Computed values

According to r²SCAN, Ta$_2$Nb$_6$W (P$\bar{1}$, #2) has a Ta-5d N(E$_F$) per eV per Ta atom of 1.08, a Nb-4d N(E$_F$) per eV per Nb atom of 1.02 and a W-5d N(E$_F$) per eV per W atom of 0.69.
According to r2SCAN with HSE06 band edges, Si on B's site in Ba2Sc2(B2O5)(BO3)2 (C2/c) (site 8f at 0.05 0.33 0.91, in the growth that favours it most) (remark: further charges may be stable) has a formation energy in the +1 charge state with the Fermi level at the valence band maximum of -2.23 eV.
At the HSE06 level, an ultrathin sheet of NpSO$_5$ shows a computed VBM–CBM gap of 3.09 eV.
At the r²SCAN level, monoclinic Lu$_4$Al$_2$O$_9$ shows an energy above the hull (EAH) of 42 meV/atom, a cohesive energy of the solid of 6.99 eV/atom and a ρ of 7.76 g/cm³.
At the r2SCAN+rVV10 level, C$_{12}$H$_{11}$NO$_4$ (P$\bar{1}$, #2) shows an electron band mass of 6.30 m_e.
At the r²SCAN level, InAs$_3$ (R$\bar{3}$m, #166) shows a shear modulus of elasticity of 20.9 GPa, a modulus of elasticity of 54.9 GPa, a Poisson ratio of 0.31, a ρ of 6.00 g/cm³, a hydrostatic bulk modulus of 46.3 GPa and a universal anisotropy factor A$_U$ of 1.2.
According to r2SCAN + SOC, p-type transport in Ag$_2$MgGeSe$_4$ (I$\bar{4}$, #82) (remark: The undoped crystal's own electrons and holes change the coefficient by 10 μV/K or more up to 10¹⁸ per cm³ at 900 K, and the second set's often at heavier doping and lower temperature too. Those values hang on the gap, and on giving electrons and holes the same relaxation time. r2SCAN usually makes a gap too narrow. HSE06 gives these bands a gap of 1.54 eV) has an absolute Seebeck coefficient S(T = 300 K) at doping level N = 1e+18 cm⁻³ of 516 μV K⁻¹, an absolute Seebeck coefficient S(T = 300 K) at doping level N = 1e+19 cm⁻³ of 325 μV K⁻¹, an absolute Seebeck coefficient S(T = 300 K) at doping level N = 1e+20 cm⁻³ of 174 μV K⁻¹ and an absolute Seebeck coefficient S(T = 300 K) at doping level N = 1e+21 cm⁻³ of 88 μV K⁻¹.
At the LDA level, Hf3VN4 (P-6m2) shows an enthalpy of formation of -1.83 eV/atom.
At the r2SCAN with HSE06 band edges level, Li substituting for Be in Cd$_2$BeO$_3$ (Cmc2$_1$, #36) shows a ZPL position for electron capture by a center of charge 0 of 1.44 eV, a structural relaxation energy after a defect of charge 0 captures an electron of 0.81 eV, a mean phonon energy of the q → q − 1 electron-capture transition with q = 0 of 66 meV, a lower bound to the Huang-Rhys S factor for electron capture at a centre in charge state 0 of 12.3, a classical NMP barrier (e⁻ capture, initial charge state 0) of 0.12 eV and a vertical emission energy for radiative electron capture by the 0 state of 0.63 eV.
According to r²SCAN, HfPdGe (F$\bar{4}$3m, #216) has an enthalpy of formation of -0.78 eV/atom.
According to HSE06, Na5Pu3O12 (P-62m) has a computed VBM–CBM gap of 0.00 eV.
According to HSE06, CeB2O4Cl (P-1) has a largest unsigned sphere-projected magnetic moment among cerium sites of 0.94 Bohr magnetons.
According to r²SCAN, V$_3$SiC (Cmcm, #63) has a shear modulus of elasticity of 125 GPa, a modulus of elasticity of 317 GPa, a Poisson ratio of 0.27, a ρ of 5.59 g/cm³, a hydrostatic bulk modulus of 228 GPa and a universal anisotropy factor A$_U$ of 0.68.
At the r²SCAN level, the (10$\bar{1}$1) surface of Ta$_2$Cr$_3$Si (P6$_3$/mmc, #194) (nonmagnetic calculation) shows a surface energy per unit area of 3.44 J m⁻².
According to LAK, a neutral Ti-on-Ta antisite in ordered TiTa$_{0.5}$Nb$_{0.5}$C$_2$ (R$\bar{3}$m, #166) (32-atom supercell, referenced to the pure elements) (remark: doubtful: it includes the strain energy of another functional's geometry) has an energy of formation of -0.63 eV.
At the r²SCAN level, KNdPdO$_3$ (C2/m, #12) (T = 300 K) shows a median v$_g$ (heat carriers, lowest-κ direction) of 1.7 km s⁻¹ and a median phonon lifetime (heat-carrying modes, minimum-κ direction) of 14 ps.